r²SCAN with HSE06 band edges gives O_Sb in cubic TmPtSb [F-43m] (Δμ at the growth limit of lowest defect ΔHf) a formation energy with Fermi level in mid gap of 4.22 eV.
r²SCAN+rVV10 with HSE06 band edges predicts that Sb_Sn in rhombohedral ordered Sn0.5Ge0.5Te [R3m] (Δμ at the growth limit of lowest defect ΔHf) has a formation energy with Fermi level in mid gap of 0.01 eV.
r²SCAN with HSE06 band edges gives N_O in orthorhombic BaSO4 [Pnma] (4c site (0.41, 0.25, 0.89), most favorable growth conditions for this defect) a formation energy with Fermi level in mid gap of 2.40 eV.
r²SCAN with HSE06 band edges predicts that substitutional samarium on the scandium site in Sc$_3$GaO$_6$ [R-3] (under the most favorable growth conditions for the defect) has a formation energy with Fermi level in mid gap of 1.20 eV.
r²SCAN with HSE06 band edges gives P on S's site in zinc-blende ZnS [F-43m] (in the growth that favours it most) a formation energy with Fermi level in mid gap of 0.64 eV.
r²SCAN with HSE06 band edges gives P on C's site in Be2C [Fm-3m] (in the growth that favours it most) a formation energy with Fermi level in mid gap of 2.71 eV.
r²SCAN with HSE06 band edges predicts that V_Ag in monoclinic Ag3BiCd2O6 [C2/m] (4g site at fractional coordinates 0, 0.35, 0, in equilibrium with the competing phases the host would decompose into) (remark: further charges may be stable) has a formation energy with Fermi level in mid gap of 1.92 eV.
r²SCAN+rVV10 with HSE06 band edges gives Co_Cu in monoclinic ordered CuIn0.5Ga0.5TeSe [C2] (2b position, fractional coordinates 0, 0.27, 0.5, optimal growth conditions for forming the defect) (remark: further charges may be stable) a formation energy with Fermi level in mid gap of 0.37 eV.
r²SCAN+rVV10 with HSE06 band edges gives O_S in rhombohedral PtS2 [R-3m] (Δμ at the growth limit of lowest defect ΔHf) a formation energy with Fermi level in mid gap of 1.25 eV.
r²SCAN with HSE06 band edges gives V_Se in trigonal AgScSe2 [P-3m1] (Δμ at the growth limit of lowest defect ΔHf) (remark: further charges may be stable) a formation energy with Fermi level in mid gap of 2.20 eV.
r²SCAN with HSE06 band edges predicts that N_S in tetragonal SrGaAlS4 [P4/nbm] (Δμ at the growth limit of lowest defect ΔHf) (remark: further charges may be stable) has a formation energy with Fermi level in mid gap of 2.94 eV.
r²SCAN+rVV10 with HSE06 band edges gives W_S in 3R-WS2 [R3m] (Wyckoff position 3a at (0, 0, 0.42), chemical potentials most favourable to the defect) (remark: further charges may be stable) a formation energy with Fermi level in mid gap of 5.05 eV.
r²SCAN+rVV10 with HSE06 band edges predicts that Re on W's site in W3Se4S2 [P-6m2] (site 2h at 1/3 2/3 0.32, in the growth that favours it most) (remark: The perfect crystal gains by a distortion that a defect or a carrier set off in another calculation, so it is probably unstable at 0 K, and these numbers are for the undistorted form) has a formation energy with Fermi level in mid gap of 0.34 eV.
r²SCAN+rVV10 with HSE06 band edges predicts that V_Se in monoclinic Ag2CdGeTe2Se2 [C2] (Δμ at the growth limit of lowest defect ΔHf) has a formation energy with Fermi level in mid gap of 1.49 eV.
r²SCAN with HSE06 band edges gives H_i in monoclinic Ca3Ge2As4 [P2_1/c] (Δμ at the growth limit of lowest defect ΔHf) (remark: further charges may be stable) a formation energy with Fermi level in mid gap of 1.38 eV.
r²SCAN with HSE06 band edges predicts that Sn_Sb in orthorhombic CoSbS3 [Pnma] (Δμ at the growth limit of lowest defect ΔHf) has a formation energy with Fermi level in mid gap of 0.50 eV.
r²SCAN with HSE06 band edges gives V_Bi in orthorhombic Bi2W2O9 [Pbcn] (Δμ at the growth limit of lowest defect ΔHf) (remark: further charges may be stable) a formation energy with Fermi level in mid gap of 2.73 eV.
r²SCAN+rVV10 with HSE06 band edges predicts that Sn_Sb in monoclinic Cs3Al2Sb3 [P2_1/m] (2e site, x = 0.32, y = 0.25, z = 0.46, in the growth limit that most favours the defect) has a formation energy with Fermi level in mid gap of 0.57 eV.
r²SCAN+rVV10 with HSE06 band edges gives Sb_S in kermesite (Sb2OS2) (Wyckoff position 2i (0.49, 0.31, 0.2), at the chemical potential limit that most favours the defect) a formation energy with Fermi level in mid gap of 1.12 eV.
r²SCAN with HSE06 band edges gives Se vacancy in Cu2ZnSiSe4 [Pmn21] (site 2a at 0 0.35 0.87, in the growth that favours it most) (remark: further charges may be stable) a formation energy with Fermi level in mid gap of 2.04 eV.
r²SCAN with HSE06 band edges gives O_i in monoclinic Hf3SnO8 [P2] (Δμ at the growth limit of lowest defect ΔHf) a formation energy with Fermi level in mid gap of 2.58 eV.
r²SCAN with HSE06 band edges gives F_Se in orthorhombic Cu2MgSiSe4 [Pmn2_1] (4b position, fractional coordinates 0.23, 0.84, 0.87, optimal growth conditions for forming the defect) a formation energy with Fermi level in mid gap of 2.41 eV.
r²SCAN with HSE06 band edges gives Mg_Cu in tetragonal AgCu2PS4 [I-42m] (Δμ at the growth limit of lowest defect ΔHf) (remark: further charges may be stable) a formation energy with Fermi level in mid gap of 1.19 eV.
r²SCAN+rVV10 with HSE06 band edges predicts that F on Se's site in AgCdInSe3 [Cm] (site 2a at 0.5 0 0.25, in the growth that favours it most) has a formation energy with Fermi level in mid gap of 1.08 eV.